Zn$_{3}$Sr$_{2}$BaO$_{6}$ in C2, at a pressure of 6 GPa by r2SCAN meta-GGA -> longest Zn–X distance (X = first-shell neighbor) 1.987 Å, ΔV/V -5.668 %
ordered BaMg$_{0.5}$Cd$_{0.5}$ZnSe$_{3}$ in C2/m, under biaxial strain of -1.6% in the (010) plane by r2SCAN meta-GGA -> longest Zn–X distance (X = first-shell neighbor) 2.518 Å, ε$_{⊥}$ (normal to the (010) plane) 0.990 %